Task: estimate the r2SCAN+rVV10 result for Y2TaS5 (No. 62).
Answer: volume of the conventional unit cell 624.3 Å³, number of formula units Z 4 and volume per atom 19.51 Å³

Task: estimate the DFT (PBEsol) result for chalcopyrite AgAlSe2 (I-42d).
Answer: unit cell volume 384.8 Å³ and number of atoms in the cell 16

Task: estimate the DFT (r2SCAN) result for Mg3Ga8TeO18 (No. 143).
Answer: unit cell volume 298.5 Å³, number of formula units Z 1 and volume per atom 9.950 Å³

Q: What does PET-MAD-S 1.6+D3(BJ) (machine-learned potential) give for Cd2Si2PAs3 (C2)?
A: The unit cell volume is 365.6 Å³ and the number of formula units Z is 2.

Task: estimate the optB86b-vdW result for SiSSe (Ima2) (remark: doubtful: it relaxed to a cell whose proportions differ from the given one's by over 8%).
Answer: cell volume (12 atoms) 313.8 Å³ and volume per atom 26.15 Å³

Task: estimate the DFT (LDA) result for ScYN2 (C2/m).
Answer: volume of the conventional unit cell 298.1 Å³ and number of atoms in the cell 24

Task: estimate the DFT (r2SCAN) result for NbV5Sb2 (No. 115).
Answer: unit cell volume 123.5 Å³ and number of formula units Z 1

Q: What does SevenNet-0 (machine-learned potential) give for phenacite-type Ge3N4?
A: The unit cell volume is 178.0 Å³, the number of formula units Z is 2 and the volume per atom is 12.72 Å³.

Task: estimate the DFT (PBEsol) result for Cu3Ni3Cd2 (No. 47).
Answer: volume of the unit cell 101.9 Å³ and number of formula units Z 1

Task: estimate the DFT (PBEsol) result for FePd2SeS (No. 46).
Answer: unit cell volume (Z = 4) 291.0 Å³

Task: estimate the hybrid DFT (HSE06) result for LiYbAg2Sb2 (No. 164).
Answer: conventional cell volume (Z = 1) 136.4 Å³

Q: What does DFT (PBEsol) give for NbSi2C3 (No. 119)?
A: The conventional cell volume is 138.9 Å³ and the number of atoms in the cell is 12.